We ran r2SCAN meta-GGA on WSi2 on Si(111), with segregated Mo and found that its specific interfacial energy is 1.38 J/m2.